Computed values

| Compound | Space group | Theory | n(0) | Clamped-ion dielectric permittivity ε(∞) | Refractive index at 589 nm | Optical birefringence (λ → ∞) | Birefringence at a wavelength of 589 nm | Abbe number |
|---|---|---|---|---|---|---|---|---|
| Na2LiRhH6 | P-3m1 | r2SCAN shifted to the HSE06 gap | 1.80 | 3.23 | 1.85 | 0.056 | 0.064 | 22 |
| PbVTeO6 | P-31c | r2SCAN shifted to the HSE06 gap | 2.11 | 4.47 | 2.19 | 0.062 | 0.086 | 16 |